DFT results

| Compound | Space group | System | Functional | Result |
|---|---|---|---|---|
| NiPd3Ir | Cm | - | mBEEF | net magnetic moment 0.4 μB per atom |
| TiAuIn | F-43m | at 300 K | r2SCAN | median free path (heat carriers) 150 nm; median speed (heat carriers) 2.2 km/s; median lifetime (heat carriers) 60 ps |
| Mo11Cr5 | Pm | - | r2SCAN | width of the hyperbolic range of photon energy 0.00 eV; chroma C* 3; lightness L* 82; redness a* 2; yellowness b* 2; least plasma energy over polarisations 3.90 eV |
| KCeZnTe3 | Cmcm | - | r2SCAN+rVV10 | largest spin moment within a sphere 1.05 μB |
| TlRhF6 | C2/m | - | r2SCAN + spin-orbit coupling | valence spin splitting 0.00 meV; valence spin splitting coefficient α 0.00 eV Å; conduction spin splitting 0.00 meV; conduction spin splitting coefficient α 0.00 eV Å |
| Sb3Te2S2 | C2/m | - | r2SCAN+rVV10 | interband ε2 (0.5 eV) 49; interband ε2 (0.75 eV) 26; interband ε2 (1 eV) 19; interband ε2 (1.25 eV) 29; interband ε2 (1.5 eV) 28; interband ε2 (2 eV) 20 |
| Cu5Li2Si4O14 | P-1 | - | r2SCAN | energy above hull 42 meV/atom; cohesive energy 5.25 eV/atom; density 4.10 g/cm³ |
| Zn3CuHf2 | Pmm2 | - | r2SCAN | resistivity times mean free path along worst axis 15.6 ×10⁻¹⁶ Ω m² |